First-principles data

Q: What does r2SCAN meta-GGA give for hexagonal Hf6CrSb2 (space group P-62m)?
A: The net magnetization is 0.28 Bohr magnetons per atom.

Task: estimate the r2SCAN meta-GGA result for orthorhombic CsCu3O4 (space group Cmmm).
Answer: net magnetization 0.00 Bohr magnetons per atom